Computed values

When chalcopyrite silver aluminum selenide is calculated with PET-OMat-S (machine-learned potential), the unit-cell volume is 404.4 Å³ and the number of formula units Z is 4.
We ran r2SCAN meta-GGA on Cu2Zn(SO3)2·2H2O (#14) and found that its unit-cell volume is 351.9 Å³ and its number of formula units Z is 2.